formula & symmetry & case & functional & remark & result \\
\hline
CuGePS & R3m & F replacing S (FS) & r2SCAN with HSE06 band edges & - & transition level above valence band (+1/-1) 0.45 eV; transition level below conduction band (+1/-1) 0.19 eV \\
alpha-Al2O3 & R-3c & C on Al's site next to Y on Al's site & PBE0 & C_Al–Y_Al(-4) has rearranged away from the named sites; the host may rearrange around C_Al–Y_Al(-4); C_Al–Y_Al(-5) can rearrange into a lower defect; C_Al–Y_Al(-5) has rearranged away from the named sites; the host may rearrange around C_Al–Y_Al(-5); C_Al–Y_Al(-5) may not be converged & transition level above valence band (-4/-5) 7.14 eV \\